At the HSE06 level, PbSn2PoTe2 (space group I4/mmm, #139) shows a calculated min. direct gap of 0.32 eV.
According to HSE06, CaLaMgTaO6 (space group Pc) has a calculated min. direct gap of 5.97 eV, a crystallographic density D_x of 6.47 g/cc and an energy above the convex hull of competing phases of -16 meV/atom.